Task: estimate the r2SCAN+rVV10 result for W3Te4S2 (No. 156).
Answer: energy of formation -0.27 eV per atom

Q: What does DFT-r2SCAN give for MgMn4Pd15 (No. 123)?
A: The energy of formation is -0.38 eV per atom.

Task: estimate the DFT-r2SCAN result for VMn6C3 (No. 186).
Answer: energy of formation -0.04 eV per atom

Q: What does DFT-r2SCAN give for Sr2AgReO6 (No. 14)?
A: The energy of formation is -2.21 eV per atom.

Task: estimate the r2SCAN+U result for Co3(AsO4)2 (No. 14).
Answer: energy of formation -1.44 eV per atom
When Co3(AsO4)2 (phase not stated) is measured, the formation enthalpy is -1864.3 kJ/mol (298.15 K).

Q: What does DFT-r2SCAN give for NaLi2Cu3As2 (No. 166)?
A: The energy of formation is -0.42 eV per atom.

Q: What does DFT-r2SCAN give for SrNiPtGa2 (No. 129)?
A: The energy of formation is -0.69 eV per atom.

Task: estimate the DFT-r2SCAN result for Ba2Au3Sb (Fmmm).
Answer: energy of formation -0.90 eV per atom

Task: estimate the DFT-r2SCAN result for HfPd8Ga2 (No. 12).
Answer: energy of formation -0.61 eV per atom

Task: estimate the DFT-r2SCAN result for Y2Rh4GaGe3 (No. 115).
Answer: energy of formation -0.93 eV per atom

Q: What does r2SCAN+U give for K2NaCo(NO2)6 (Fm-3)?
A: The energy of formation is -0.85 eV per atom.

Q: What does rev-vdW-DF2 give for V3TiC2Ge2 (P3m1) (remark: doubtful: it includes the strain energy of another functional's geometry)?
A: The energy of formation is -0.61 eV per atom.